When LaPtSb in P63mc is calculated with r2SCAN+rVV10, the hull distance is 0.0 meV per atom, the crystal binding energy relative to isolated atoms is 5.71 eV per atom, the DOS at E_F is 0.20 per eV per atom, the band value of the electronic specific heat coefficient is 1.44 mJ/(mol K²), the D_calc is 10.05 g/cm^3 and the ΔE_f with SOC is -1.303 eV per atom.